Task: estimate the r2SCAN+U result for TiCrPt<sub>2</sub>O<sub>6</sub> (space group C2/m).
Answer: ΔH<sub>f</sub> -1.84 eV atom⁻¹

Q: What does DFT (r2SCAN) give for NbTaLi<sub>2</sub>O<sub>6</sub> (space group R3)?
A: The maximum polar LO phonon wavenumber is 902 cm⁻¹.